Calculated properties

Al2Mo3O12 (space group P2_1/c) by HSE06 => volume of the conventional unit cell 2089 Å³, number of atoms in the cell 136
MoNi8 (space group I4/mmm) by r2SCAN => volume of the conventional unit cell 196.7 Å³, number of formula units Z 2
cubic GeS (space group Fm-3m) by PBE => volume of the conventional unit cell 160.1 Å³, number of atoms in the cell 8, volume per atom 20.02 Å³
CuSe (space group F-43m) by r2SCAN => volume of the conventional unit cell (Z = 4) 161.0 Å³
ZrTe5 (space group Cmcm) by r2SCAN+D4 => volume of the conventional unit cell 825.1 Å³, number of formula units Z 4
cubic CaZrF6 (space group Fm-3m) by r2SCAN => volume of the conventional unit cell 621.4 Å³, number of atoms in the cell 32, volume per atom 19.42 Å³
In2GaAlP4 (space group P3m1) by PBE => volume of the conventional unit cell 188.7 Å³, number of atoms in the cell 8, volume per atom 23.58 Å³
Sn3GeO8 (space group Immm) by MACE-MPA-0 (machine-learned potential) => volume of the conventional unit cell 284.0 Å³, number of atoms in the cell 24
Hf3S5Se (space group Cm) by SevenNet-0+D3(BJ) (machine-learned potential) => volume of the conventional unit cell (18 atoms) 392.4 Å³
antifluorite K2Te by LDA => volume of the conventional unit cell 493.2 Å³, number of atoms in the cell 12, volume per atom 41.10 Å³
Hf3Se4 (space group P-1) by PET-MAD-S 1.6 (machine-learned potential) => volume of the conventional unit cell 153.1 Å³, number of atoms in the cell 7, volume per atom 21.88 Å³
CuFe2GeC2O4F12 (space group C2/m) by r2SCAN+rVV10 => volume of the conventional unit cell (44 atoms) 564.1 Å³, volume per atom 12.82 Å³
Y2HfB6 (space group R-3m) by PBE => volume of the conventional unit cell (hexagonal axes, Z = 3) 305.7 Å³
orthorhombic Cu2GeSe3 (space group Imm2) by PBEsol => volume of the conventional unit cell 255.6 Å³, number of formula units Z 2
Ge2CN4 (space group Aea2) by r2SCAN => volume of the conventional unit cell 411.8 Å³, number of atoms in the cell 28
La5Fe2Al3 (space group Cmcm) by r2SCAN => volume of the conventional unit cell 1063 Å³, number of formula units Z 4
FeGaMoO6 (space group P-6m2) by r2SCAN+U => volume of the conventional unit cell (Z = 4) 478.1 Å³
TiNiSi (space group P-62m) by r2SCAN => volume of the conventional unit cell 116.5 Å³, number of formula units Z 3
InGa3P3Sb (space group R3m) by GAM => volume of the conventional unit cell (hexagonal axes) 593.6 Å³, number of formula units Z 3
YPaO4 (space group I4_1/amd) by PBEsol => volume of the conventional unit cell 302.7 Å³, number of formula units Z 4
BaThSc2Ge2N (space group P4/nmm) by r2SCAN => volume of the conventional unit cell 321.9 Å³, number of formula units Z 2
delta-TiH2 (space group Fm-3m) by OFR2 => volume of the conventional unit cell (12 atoms) 84.12 Å³, volume per atom 7.010 Å³
Ni2Pd2Au3In2 (space group Cm) by r2SCAN => volume of the conventional unit cell 285.9 Å³, number of formula units Z 2, volume per atom 15.88 Å³
Ag4Cu3 (space group I4/mmm) by r2SCAN => volume of the conventional unit cell (14 atoms) 207.2 Å³
K2SiAsP (space group Ima2) by PBEsol => volume of the conventional unit cell 554.8 Å³, number of formula units Z 4
KAuSn3 (space group I4mm) by r2SCAN => volume of the conventional unit cell 283.4 Å³, number of atoms in the cell 10
Ti8Re (space group I4/mmm) by HSE12s => volume of the conventional unit cell 303.1 Å³, number of atoms in the cell 18
HgZn3S3Te (space group P3m1) by PET-MAD-S 1.6+D3(BJ) (machine-learned potential) => volume of the conventional unit cell 183.3 Å³, number of formula units Z 1
TaVPt6 (space group Cmmm) by MS-PBEl => volume of the conventional unit cell 238.6 Å³, number of atoms in the cell 16
Cs2ScI5 (space group P4/mmm) by MS-PBEl => volume of the conventional unit cell 450.0 Å³, number of atoms in the cell 8
HfZrSi2O8 (space group I-4) by MACE-MPA-0 (machine-learned potential) => volume of the conventional unit cell 242.3 Å³, number of formula units Z 2
YAlN2 (space group C2/m) by r2SCAN => volume of the conventional unit cell 287.1 Å³, number of atoms in the cell 24, volume per atom 11.96 Å³